DFT results

Lu substituting for In in antiperovskite Sc3InN in Pm-3m (25% Lu) was studied in DFT-r2SCAN, where its lattice constant a equals 4.516 Å, its mean distance from the doped site to its 12 nearest neighbours equals 3.190 Å and its change in volume per atom equals 3.603 %.